Calculated properties

paramontroseite vanadium dioxide (VO2) was studied in PBEsol+DMFT, where its electronic heat capacity coefficient γ equals 27.654 mJ/(mol K²).

Within PBEsol+DMFT, YCoNi3Sn6 (Cm, #8) (-3% biaxial strain in the (001) plane) is found to have an electronic heat capacity coefficient γ of 17.41 mJ/(mol K²).

PdNiAs (P-62m, #189) was studied in PBEsol+DMFT, where its electronic heat capacity coefficient γ equals 5.556 mJ/(mol K²).

Within PBEsol+DMFT, Sr2Ni2Sn2N (010) (C2/m, #12) (4.2 Å film) is found to have an electronic heat capacity coefficient γ of 18.641 mJ/(mol K²).